{"formula": "C4H10N4O2", "sg": "P21/c", "xc": "r²SCAN+rVV10 shifted to the HSE06 gap", "index of refraction along a at a wavelength of 589 nm": 1.66, "refractive index at 589 nm normal to the ab plane": 1.71, "refractive index at 589 nm for light polarized along b": 1.74}
{"formula": "YCuMgTe₃ (yttrium copper magnesium telluride)", "sg": "#11", "xc": "r²SCAN+rVV10 shifted to the HSE06 gap", "refractive index at 589 nm in a direction 40° from the a axis": 3.43, "refractive index at 589 nm at 30° to the c axis": 3.55, "refractive index at 589 nm for light polarized along b": 3.56}
{"formula": "Ac2GeI2", "sg": "P-3m1", "xc": "r²SCAN+rVV10 shifted to the HSE06 gap", "RI at 589 nm (polarization ⊥ c)": 2.16, "RI at 589 nm (along c)": 3.03}
{"formula": "Sr2YNbO6", "sg": "C2/m", "xc": "r²SCAN shifted to the HSE06 gap", "refractive index at 589 nm for light polarized along b": 2.04, "refractive index at 589 nm in a direction 5° from the a axis": 2.05, "refractive index (589 nm, nearly ⊥ ab plane)": 2.06}